{"compound": "Tl3UPu3Te8", "space_group": "R-3m", "method": "r²SCAN+rVV10", "largest spin moment within a sphere [μB]": 4.97}
{"compound": "CoO6Rh3", "space_group": "R3, rhombohedral", "method": "r²SCAN", "volume [Å³ per atom]": 10.0}
{"compound": "MnHgBr2", "space_group": "C2/m", "system": "on the lattice of MnHgCl2", "method": "r²SCAN", "largest spin moment on one atom [μB]": 4.433}
{"compound": "CuOSSc", "space_group": "P2221, orthorhombic", "method": "r²SCAN", "electrons per atom (filled shells, Cu 3d)": 9.7, "band centre from the valence band top (filled shells, Cu 3d) [eV]": -1.69, "electrons per atom (filled shells, Sc 3d)": 1.3, "band centre from the valence band top (filled shells, Sc 3d) [eV]": -4.21, "electrons per atom (filled shells, O 2p)": 4.9, "band centre from the valence band top (filled shells, O 2p) [eV]": -4.47}
{"compound": "Nb4CS5", "space_group": "C2/m", "method": "r²SCAN", "reflectance (450 nm) [%]": 44, "reflectance (550 nm) [%]": 49, "reflectance (633 nm) [%]": 49, "reflectance (650 nm) [%]": 49}
{"compound": "NaS2Sc", "space_group": "R3m, rhombohedral", "method": "WC", "calculated smallest direct gap [eV]": 2.372}
{"compound": "K3Mo2NpO10", "space_group": "P-1, triclinic", "method": "r²SCAN", "elastic constant (C11) [GPa]": 58.5, "elastic constant (C12) [GPa]": 16.3, "elastic constant (C13) [GPa]": 19.7, "elastic constant (C22) [GPa]": 49.6, "elastic constant (C23) [GPa]": 16.8, "elastic constant (C33) [GPa]": 67.3}
{"compound": "Br6CaCs2Mn", "space_group": "P-3m1, trigonal", "method": "r²SCAN+U+rVV10", "Curie Weiss temperature [K]": -6.4}
{"compound": "C20H12CuN2O4", "space_group": "P21/c, monoclinic", "method": "HSE", "sizes of the largest moments within atomic spheres (Cu) [μB]": 0.71}
{"compound": "ordered In0.5Ga1.5O3", "space_group": "P-1, triclinic", "system": "dysprosium substitutional on indium", "method": "r²SCAN with HSE06 band edges", "unpaired electrons outside 4f shells (charge +1)": 1, "unpaired electrons outside 4f shells (charge 0)": 0.00}
{"compound": "cinnabar cadmium(II) telluride", "method": "HSE12s", "calculated smallest direct gap [eV]": 1.143, "median energy of the optical transitions [eV]": 4.326, "experimental value": "CdTe (F-43m): band gap 1.45 eV (bulk)"}
{"compound": "CoMn2O6Ti", "space_group": "R3, rhombohedral", "method": "r²SCAN+U", "highest phonon frequency [cm-1]": 676, "highest longitudinal phonon frequency at gamma [cm-1]": 670, "mean phonon frequency [cm-1]": 362, "Debye temperature of the mean phonon frequency [K]": 694, "widest phonon gap [cm-1]": 25, "zero point energy [meV/atom]": 67.2}